Task: estimate the PBEsol result for monoclinic MgCdZnS3 (Cm).
Answer: conventional cell volume 264.4 Å³, number of formula units Z 2 and volume per atom 22.03 Å³

Task: estimate the MACE-MPA-0 (machine-learned potential) result for tetragonal Al4PAsSb2 (I-42m).
Answer: cell volume V 408.0 Å³ and number of formula units Z 2

Q: What does r2SCAN give for KTlSn2Br6 (R3)?
A: The unit cell volume (hexagonal axes, Z = 3) is 1156 Å³.

Task: estimate the HSE06+D3 result for monoclinic TlBi2O2Cl5 (Cc).
Answer: cell volume V (40 atoms) 874.0 Å³ and volume per atom 21.85 Å³

Task: estimate the r²SCAN+U result for monoclinic Na2SrCoV2O8 (P2_1/c).
Answer: volume of the unit cell (Z = 4) 713.4 Å³

Task: estimate the r2SCAN result for Ba3GaO4F (I4/mcm).
Answer: unit-cell volume (36 atoms) 613.4 Å³

Q: What does r²SCAN+rVV10 give for orthorhombic Cs2TlTaS4 (Cmc2_1)?
A: The cell volume V (Z = 4) is 1063 Å³.

Q: What does r2SCAN give for Sr2PbBi2Si3O12 (P-1)?
A: The unit cell volume (40 atoms) is 598.0 Å³.

Task: estimate the r2SCAN result for V2AlB6 (P6/mmm).
Answer: volume of the unit cell (Z = 1) 72.00 Å³

Q: What does r²SCAN+U give for monoclinic MnCrSiO4 (P2_1/c)?
A: The volume of the conventional unit cell is 324.2 Å³ and the number of atoms in the cell is 28.

Task: estimate the PBEsol result for Y2TaNbO8 (P2).
Answer: cell volume V (12 atoms) 144.6 Å³

Q: What does r2SCAN give for tetragonal WRuCu (I4mm)?
A: The unit cell volume (6 atoms) is 82.59 Å³ and the volume per atom is 13.76 Å³.

Task: estimate the SevenNet-0 (machine-learned potential) result for monoclinic SnGeTeSe (Cm).
Answer: unit-cell volume 465.4 Å³, number of atoms in the cell 16 and volume per atom 29.08 Å³

Q: What does PET-OMat-S (machine-learned potential) give for tetragonal CdNi2AuN (P4/mmm)?
A: The cell volume is 67.54 Å³, the number of atoms in the cell is 5 and the volume per atom is 13.51 Å³.

Task: estimate the PET-MAD-S 1.6 (machine-learned potential) result for rhombohedral BaCaZn2 (R3m).
Answer: unit cell volume (hexagonal axes, 12 atoms) 406.9 Å³

Task: estimate the r2SCAN result for Nb6GaAl (P-6m2).
Answer: volume of the conventional unit cell 139.2 Å³, number of formula units Z 1 and volume per atom 17.40 Å³